First-principles data

## TiPtSi (P-62m)
r²SCAN results
volume of the conventional unit cell (Z = 3): 133.3 Å³

## cubic cesium lead bromide
LDA results
volume of the conventional unit cell (Z = 1): 190.6 Å³

## barium osmium oxide (BaOs2O6) (P-31m, No. 162)
HSE06 results
volume of the conventional unit cell: 136.7 Å³
number of atoms in the cell: 9

## CsV3Bi4Sb (P6/mmm)
r²SCAN results
volume of the conventional unit cell (9 atoms): 270.7 Å³

## Sr2LaNbO6 (P4/mmm)
LAK results
volume of the conventional unit cell: 166.5 Å³
number of formula units Z: 1

## intermetallic Au2Ag (I4/mmm, No. 139)
MACE-MPA-0 (machine-learned potential) results
volume of the conventional unit cell (6 atoms): 109.3 Å³

## zirconium copper oxide (Zr4CuO2) (Cmcm, No. 63)
r²SCAN results
volume of the conventional unit cell: 424.2 Å³
number of formula units Z: 4

## Na2Ti2Sb2O (I4/mmm, No. 139)
BEEF-vdW results
volume of the conventional unit cell: 292.7 Å³
number of atoms in the cell: 14

## Ti2Nb2CN3 (P4mm, No. 99)
r²SCAN+rVV10 results
volume of the conventional unit cell (8 atoms): 81.97 Å³
volume per atom: 10.25 Å³

## zirconium telluride (Zr3Te2) (I4/mmm, No. 139)
r²SCAN+D4 results
volume of the conventional unit cell (Z = 2): 260.0 Å³

## YbMg2 (P63/mmc)
PBEsol results
volume of the conventional unit cell: 326.8 Å³
number of formula units Z: 4

## N2TeS2 (C2/m)
r²SCAN+rVV10 results
volume of the conventional unit cell (Z = 2): 235.3 Å³